Simulation summary

## ordered Cs2SeTe0.5S1.5 (P1, triclinic)
HSEsol results
remark: doubtful: it includes the strain energy of another functional's geometry
E_mix (ref. Cs2SeS2 and Cs2SeTe2, both Cmc21): 14.06 meV atom⁻¹

## Lu3Ru2Pd (P4/mmm, tetragonal)
r²SCAN results
spectral extent of optical hyperbolicity: 0.00 eV
average interband contribution to Im(ε) in the 800–2500 nm range: 30

## film of F-43m InAs(110) on P-4m2 AlInAs2(100) [zincblende (110)], fit 3
r2SCAN+rVV10 with dielectric-dependent hybrid r2SCAN band edges results
remark: this method missed its lab check
band offset VBM(InAs) − VBM(AlInAs2): 0.27 eV
band offset CBM(InAs) − CBM(AlInAs2): -1.03 eV

## Sc6Rh5Pt (Cmmm, orthorhombic)
r²SCAN results
imaginary part of the dielectric constant due to interband transitions at 0.5 eV: 78
imaginary part of the dielectric constant due to interband transitions at 0.75 eV: 41
imaginary part of the dielectric constant due to interband transitions at 1 eV: 28
imaginary part of the dielectric constant due to interband transitions at 1.25 eV: 20
imaginary part of the dielectric constant due to interband transitions at 1.5 eV: 15
imaginary part of the dielectric constant due to interband transitions at 2 eV: 9.1

## LaPt2Al9 (I41/amd, tetragonal)
r²SCAN results
bulk resistivity times mean free path along the axis where the product is largest: 40.9 ×10⁻¹⁶ Ω m²

## Pt3InB (R-3m, rhombohedral)
r²SCAN results
imaginary part of the dielectric constant due to interband transitions at 0.5 eV: 35
imaginary part of the dielectric constant due to interband transitions at 0.75 eV: 40
imaginary part of the dielectric constant due to interband transitions at 1 eV: 31
imaginary part of the dielectric constant due to interband transitions at 1.25 eV: 29
imaginary part of the dielectric constant due to interband transitions at 1.5 eV: 21
imaginary part of the dielectric constant due to interband transitions at 2 eV: 16

## Sc2Hf5Zr4 (C2/m)
r²SCAN results
unscreened plasma frequency: 3.20 eV
root mean square (RMS) electron velocity on the Fermi surface: 2.49 ×10⁵ m/s
product of electrical resistivity ρ and carrier mean free path λ: 13.1 ×10⁻¹⁶ Ω m²
smallest principal plasma frequency: 3.14 eV
ω_p,max: 3.32 eV
resistivity–mean free path product along the best axis: 12.6 ×10⁻¹⁶ Ω m²

## Pd8Sb2P (C2/m)
r²SCAN results
main component V_zz of the EFG tensor at Sb: 5.27 ×10²¹ V/m²
electric field gradient asymmetry η at the antimony nucleus: 0.74
magnitude of the Sb quadrupole coupling constant: 69.2 MHz
highest Sb NQR frequency: 19.1 MHz
main component V_zz of the EFG tensor at P: 4.15 ×10²¹ V/m²
electric field gradient asymmetry η at the phosphorus nucleus: 0.30

## LaMnIrSi2 (I-4m2, tetragonal)
r²SCAN results
Mn-site μ_spin magnitude (incl. SOC): 3.30 Bohr magnetons

## seligmannite PbCuAsS3
r²SCAN results
shear modulus of elasticity: 17.2 GPa
Young modulus: 43.5 GPa
Poisson ratio: 0.27
density ρ: 5.28 g/cm³
bulk modulus B: 29.1 GPa
universal anisotropy: 0.92
measured: density 5.44 g/cm³ (seligmannite)

## Sc2S2Se (Immm, orthorhombic)
GAM results
remark: doubtful
m_h* (harmonic average over directions): 0.361 m₀

## CaSb6O4(PO4)4 (P-1, triclinic)
r²SCAN results
density ρ: 4.71 g/cm³
energy relative to competing phases: 14 meV atom⁻¹
cohesive energy (E_coh): 4.86 eV atom⁻¹

## chalcopyrite AgGaSe2 (I-42d, tetragonal)
HSEsol results
bulk elastic modulus: 62 GPa
measured: bulk modulus 54.8 GPa (chalcopyrite)

## CaZnAl (Imma, orthorhombic)
SCAN+rVV10 results
D(E) averaged from about 0.2 eV below to about 0.2 eV above E_F: 0.393 states/eV per atom

## Hf3Rh4Zn (P4/mmm, tetragonal)
r²SCAN results
CIELAB lightness L*: 67
CIE a*: 2
yellowness (b*): -3
C*: 4

## Mo2Ru6B (Fm-3m, cubic)
r²SCAN results
volume-specific absorption cross-section σ_abs/V of a small sphere in H₂O (400–700 nm): 7.4 μm²/μm³
volume-specific absorption cross-section σ_abs/V of a small sphere in H₂O (700–1350 nm): 2.0 μm²/μm³